Computed values

Within r²SCAN+U, La16Ni7MnIr8O48 (P-1) is found to have a volume of the conventional unit cell of 997.6 Å³ and a number of atoms in the cell of 80.
ScS2 (Pa-3) was studied in GGA-PBE, where its volume of the conventional unit cell equals 246.2 Å³ and its number of formula units Z equals 4.